First-principles data

- monoclinic ZnSbSe$_{2}$I (C2/m): GGA-PBEsol unit cell volume 508.1 Å³, number of formula units Z 4
- hexagonal ordered Sc$_{2}$Sn$_{0.5}$Si$_{0.5}$C (P-6m2): r²SCAN unit cell volume 138.6 Å³, number of atoms in the cell 8
- hexagonal ScFe$_{3}$B$_{2}$ (P6/mmm): r²SCAN (remark: doubtful) conventional cell volume 64.28 Å³, number of formula units Z 1
- NiAs-type aluminum arsenide (P6$_{3}$/mmc): GFN1-xTB (tight binding) (remark: doubtful: it relaxed to a cell whose proportions differ from the given one's by over 8%) unit cell volume (Z = 2) 67.00 Å³, volume per atom 16.75 Å³
- rocksalt europium sulfide: AM05 volume of the unit cell (Z = 4) 189.0 Å³
- Ca5La3Ni2Ti4N12 (Amm2): r²SCAN volume of the conventional unit cell 766.5 Å³, number of atoms in the cell 52
- rhombohedral InGa$_{2}$B$_{2}$P$_{5}$ (R3m): PET-OMAD-S (machine-learned potential) unit cell volume (hexagonal axes, 30 atoms) 520.5 Å³
- RuRhCo2 (Cmmm): GGA-PBEsol cell volume V 94.50 Å³, number of formula units Z 2
- kagome-staircase nickel orthovanadate: r2SCAN+U+rVV10 unit cell volume 549.6 Å³, number of formula units Z 4, volume per atom 10.57 Å³
- cubic perovskite cesium calcium chloride (Pm-3m): r²SCAN conventional cell volume 158.8 Å³, number of formula units Z 1, volume per atom 31.77 Å³
- tetragonal Cu$_{2}$ZrGeO$_{6}$ (I4/mmm): r²SCAN cell volume (20 atoms) 246.8 Å³
- Na2In2SiS6 (Cc): r2SCAN+D4 unit cell volume (44 atoms) 1091 Å³, volume per atom 24.79 Å³
- orthorhombic La$_{2}$PdGa (Amm2): GGA-PBEsol volume of the unit cell (8 atoms) 204.0 Å³
- hexagonal Ca$_{3}$Ag (P-6m2): r²SCAN unit cell volume 144.5 Å³, number of formula units Z 1
- cubic LuTmIn$_{2}$ (Fm-3m): r²SCAN (remark: doubtful: the cell may not be fully relaxed) conventional cell volume (Z = 4) 413.1 Å³
- Ca2BeGe2O7 (P-421m): r²SCAN cell volume (Z = 2) 294.2 Å³, volume per atom 12.26 Å³
- tetragonal CeMgPd$_{5}$P$_{2}$ (P4/mmm): r²SCAN conventional cell volume 146.0 Å³, number of atoms in the cell 9
- rhombohedral UCdO$_{4}$ (R-3m): revTPSS volume of the conventional unit cell (hexagonal axes) 228.1 Å³, number of atoms in the cell 18
- tetragonal NbMo$_{2}$CrN$_{2}$ (P4mm): SevenNet-0 (machine-learned potential) cell volume V (6 atoms) 72.73 Å³
- tetragonal Sr$_{2}$ZrMnO$_{6}$ (P4/mmm): PET-OMat-S (machine-learned potential) (remark: not the ground state) unit cell volume 132.6 Å³, number of formula units Z 1, volume per atom 13.26 Å³
- tetragonal CoCuAl$_{2}$ (P4/mmm): GGA-PBEsol volume of the conventional unit cell (4 atoms) 48.06 Å³
- HfGeO4 (P-4m2): PET-OMat-S+D3(BJ) (machine-learned potential) unit cell volume 63.86 Å³, number of formula units Z 1
- Ni2AuAgPb4 (P2/m): GGA-PBEsol unit cell volume (8 atoms) 169.7 Å³
- cubic Ba$_{2}$AuAs (Fm-3m): r²SCAN unit-cell volume (16 atoms) 508.7 Å³
- orthorhombic gallium monoxide (Amm2): r²SCAN cell volume V (16 atoms) 271.0 Å³
- Sc2WN4 (Fd-3m): r²SCAN volume of the unit cell 681.5 Å³, number of atoms in the cell 56
- trigonal Ru$_{3}$AlNi$_{2}$ (P3m1): BEEF-vdW unit cell volume (6 atoms) 78.74 Å³
- orthorhombic BaGa$_{2}$S$_{2}$Te$_{2}$ (Cccm): GGA-PBEsol unit cell volume (28 atoms) 845.4 Å³
- BaTiO3 (Amm2): AM05 unit cell volume 128.5 Å³, number of atoms in the cell 10
- tetragonal LiLa$_{2}$AuO$_{2}$Se$_{2}$ (P-4m2): r2SCAN+D3(BJ)-ATM unit cell volume (8 atoms) 152.8 Å³, volume per atom 19.10 Å³
- orthorhombic Sc$_{4}$Sb$_{3}$S (Cmmm): r²SCAN cell volume (Z = 2) 376.3 Å³
- monoclinic Co$_{5}$Pd$_{2}$Ni$_{5}$ (C2/m): EAM (force field) unit cell volume 282.3 Å³, number of formula units Z 2, volume per atom 11.76 Å³